Crystal	Space group	Functional	Largest persistent d-electron local moment in the paramagnet [μ_B]	Largest unscreened (instantaneous) d-shell local moment [μ_B]
indium manganese gallium fluoride InMnGaF6	P312, #149	PBEsol+DMFT	4.917	4.926